Simulation summary

crystalline Ti3HfC4 gate on HfSiO4, with 7 O/nm² at the interface | r2SCAN with HSE06 band edges (remark: a learned potential made the glass; doubtful) | Schottky barrier height for holes 4.626 eV
Nb3Ir on amorphous HfO2 | r2SCAN with HSE06 band edges (remark: a learned potential made the glass; doubtful) | Schottky barrier height for holes 4.086 eV
Mo3Zr gate on Al2O3 | r2SCAN with HSE06 band edges (remark: a learned potential made the glass; doubtful) | Schottky barrier height for holes 4.675 eV
monolayer BiOI in contact with RuO2(110) | r2SCAN+rVV10 with HSE06 band edges (remark: this method failed a lab check: a barrier's change between two contacts, against spectra) | Schottky barrier height for holes 1.77 eV
crystalline TaC on amorphous HfO2 with 7 O/nm² between them | r2SCAN with HSE06 band edges (remark: a learned potential made the glass; doubtful) | Schottky barrier height for holes 3.864 eV
crystalline NbZrC2 gate on HfO2, with 2 O/nm² at the interface | r2SCAN with HSE06 band edges (remark: a learned potential made the glass; doubtful) | Schottky barrier height for holes 2.693 eV
Mo3Cu gate on ZrO2 | r2SCAN with HSE06 band edges (remark: a learned potential made the glass; doubtful) | Schottky barrier height for holes 3.892 eV
GaN–Ge0.9Zn0.1O1.9 interface | r2SCAN with hybrid band edges (remark: a learned potential made the glass) | valence-band offset ΔEv (barrier for holes) 2.011 eV